NiV₄GeC₂ (P6̄m2) / r2SCAN / reflectivity for light of wavelength 450 nm: 52 % / reflectivity for light of wavelength 550 nm: 56 % / reflectivity for light of wavelength 633 nm: 56 % / reflectivity for light of wavelength 650 nm: 57 %
copper gold antimonide CuAu₆Sb (P4/mmm) / r2SCAN / reflectivity for light of wavelength 450 nm: 58 % / reflectivity for light of wavelength 550 nm: 66 % / reflectivity for light of wavelength 633 nm: 70 % / reflectivity for light of wavelength 650 nm: 72 %
Ba-Pt-Ag-In compound BaPtAgIn (R3m) / r2SCAN / reflectivity for light of wavelength 450 nm: 40 % / reflectivity for light of wavelength 550 nm: 51 % / reflectivity for light of wavelength 633 nm: 57 % / reflectivity for light of wavelength 650 nm: 59 %
BaZn2Ga2 (P4/nmm) / r2SCAN / reflectivity for light of wavelength 450 nm: 52 % / reflectivity for light of wavelength 550 nm: 53 % / reflectivity for light of wavelength 633 nm: 50 % / reflectivity for light of wavelength 650 nm: 50 %
rhodium silver boride Rh₂AgB (P3̄m1) / r2SCAN / reflectivity for light of wavelength 450 nm: 45 % / reflectivity for light of wavelength 550 nm: 53 % / reflectivity for light of wavelength 633 nm: 60 % / reflectivity for light of wavelength 650 nm: 61 %
gallium tin selenide GaSnSe (R3̄m) / r2SCAN+rVV10 / reflectivity for light of wavelength 450 nm: 30 % / reflectivity for light of wavelength 550 nm: 34 % / reflectivity for light of wavelength 633 nm: 32 % / reflectivity for light of wavelength 650 nm: 30 %
Sr2Au4Zn2Ga (I4/mmm) / r2SCAN / reflectivity for light of wavelength 450 nm: 58 % / reflectivity for light of wavelength 550 nm: 53 % / reflectivity for light of wavelength 633 nm: 65 % / reflectivity for light of wavelength 650 nm: 68 %
Sc-Zr-Pd compound Sc₂ZrPd₃ (Cmmm) / r2SCAN / reflectivity for light of wavelength 450 nm: 23 % / reflectivity for light of wavelength 550 nm: 45 % / reflectivity for light of wavelength 633 nm: 62 % / reflectivity for light of wavelength 650 nm: 63 %
Y-Pd-Cu compound Y₂Pd₂Cu₁₅ (R3̄m) / r2SCAN / reflectivity for light of wavelength 450 nm: 61 % / reflectivity for light of wavelength 550 nm: 59 % / reflectivity for light of wavelength 633 nm: 59 % / reflectivity for light of wavelength 650 nm: 60 %
B2 CuTi (Pm3̄m) / r2SCAN / reflectivity for light of wavelength 450 nm: 42 % / reflectivity for light of wavelength 550 nm: 49 % / reflectivity for light of wavelength 633 nm: 46 % / reflectivity for light of wavelength 650 nm: 46 %
Ta6NiAu (Pm-3) / r2SCAN / reflectivity for light of wavelength 450 nm: 65 % / reflectivity for light of wavelength 550 nm: 66 % / reflectivity for light of wavelength 633 nm: 62 % / reflectivity for light of wavelength 650 nm: 62 %
MgPd6Pt (Fm-3m) / r2SCAN / reflectivity for light of wavelength 450 nm: 61 % / reflectivity for light of wavelength 550 nm: 69 % / reflectivity for light of wavelength 633 nm: 74 % / reflectivity for light of wavelength 650 nm: 76 %